Compound, Symmetry, Case, Theory, Remark, Result
rhombohedral Co3IrSb12, "R-3, No. 148", 121Sb Mössbauer effect, r2SCAN, -, average isomer shift relative to InSb -0.49 mm/s
triclinic C4H6FKN2O6S, "P-1, No. 2", p-type conduction, r²SCAN+SOC, "The holes are so heavy that they may hop rather than move in bands, which the calculation assumes", Seebeck coefficient α for a doping density of 1e+18/cm³ at 600 K 764 μV K⁻¹; Seebeck coefficient α for a doping density of 1e+19/cm³ at 600 K 565 μV K⁻¹; Seebeck coefficient α for a doping density of 1e+20/cm³ at 600 K 366 μV K⁻¹; Seebeck coefficient α for a doping density of 1e+21/cm³ at 600 K 161 μV K⁻¹
monoclinic PbRb2Se4U, "P2/m, No. 10", -, r²SCAN+rVV10, -, absolute local spin moment on U including SOC 1.89 μ_B
tetragonal FeGePb, "P42/mcm, No. 132", -, MS-PBEl, doubtful: it includes the strain energy of another functional's geometry, formation energy 0.2 eV/atom
Ge3Si, P3, "Sb substituting for Si (site 1 of 3), 11.1% Sb", HSE06, -, calculated largest E_g near the Fermi energy 0.537 eV; calculated energy gap between occupied and unoccupied states 0.000 eV
cubic GaMo6Ni, "Pm-3, No. 200", -, PBEsol+DMFT, -, maximum long-time d-shell magnetic moment in the paramagnetic phase 0.101 μ_B; largest unscreened (instantaneous) d-shell local moment 1.762 μ_B; quasiparticle mass enhancement 1/Z 1.179
"Ta-Cu glass (50 at.% Cu, balance Ta)", -, -, r2SCAN, a learned potential made the glass; some cells are partly ordered; this method failed its lab check, total thermal conductivity κ_tot at T = 300 K 5.32 W/m·K; κ_e at 300 K 4.76 W/m·K; vibrational thermal conductivity κ_vib (300 K) 0.55 W/m·K
InGaSb2(001) [P-4m2] [zincblende (100)]/BaTiO3(100) [P4mm], -, -, r²SCAN+rVV10, -, ideal work of separation (W_sep) 0.710 J/m²; shortest distance across the interface 2.24 Å; interface dipole 0.278 eV
monoclinic iridium diphosphide, "P21/c, No. 14", "S_P, 4e site at (0.34, 0.62, 0.13), most favorable growth conditions for the defect", r²SCAN with HSE06 band edges, further charges may be stable, formation energy with the Fermi level at midgap 0.55 eV
amorphous Hf74Al26 oxynitride with 34% N, -, -, r²SCAN with HSE06's shift, a learned potential made the glass, calculated Tauc-plot optical bandgap 3.857 eV; n (λ = 633 nm) 2.261
Ca0.1Ba0.9WO4, "I41/a, No. 88", chemically disordered alloy, r2SCAN, -, ΔH_mix 8.0 meV atom⁻¹; alloy interaction parameter 0.535 eV per shared site; density 6.32 g/cm3; relative excess volume V^E/V_Vegard 0.1 %
orthorhombic N2OSrW, "Pca21, No. 29", -, r2SCAN, -, "maximum squared thickness-shear coupling factor 19.3 %; largest thin-film piezoelectric coefficient e_31,f 2.30 C/m²; max. energy harvesting FoM 14.5 GPa"